First-principles data

DFT-HSE06 run on Sr2Mn2O5 in Pbam finished: theoretical bandgap = 3.15 eV
DFT-r2SCAN run on Ag9Li in Pmmm, at the lattice parameters of Ag9Cu finished: theoretical bandgap = 0.00 eV